Ag₂CuAu₉ [No. 12], +1.5% biaxial strain in the (100) plane / r²SCAN+SOC / density of states within about 0.4 eV of the Fermi level 0.263 states/eV per atom
ZrTa₂Rh₉ [No. 164] / r²SCAN+SOC / density of states within about 0.4 eV of the Fermi level 0.634 states/eV per atom
NiGe2 [Pnnm] / SG4 / density of states within about 0.4 eV of the Fermi level 0.379 states/eV per atom
Mg₂GdAg [No. 139] / GGA-PBEsol / density of states within about 0.4 eV of the Fermi level 1.161 states/eV per atom / largest spin moment on one atom 6.922 μB
La₄Bi₃Te [No. 139] / HSE / density of states within about 0.4 eV of the Fermi level 0.267 states/eV per atom
Rb₂CrCl₂Br₂ [No. 139], spins ferromagnetic / GGA-PBEsol / density of states within about 0.4 eV of the Fermi level 0.148 states/eV per atom / spin polarisation near the Fermi level 100 % / largest spin moment on one atom 3.634 μB
Ag13In3 [Amm2], +2% uniaxial strain along [100] / r²SCAN+SOC / density of states within about 0.4 eV of the Fermi level 0.279 states/eV per atom
Sr8RuIr3 [Pm-3m], +2% uniaxial strain along [111], other dimensions held / r²SCAN (remark: doubtful: the average over energy may be far from the value at the Fermi level itself, and can even change the other way) / density of states within about 0.4 eV of the Fermi level 0.745 states/eV per atom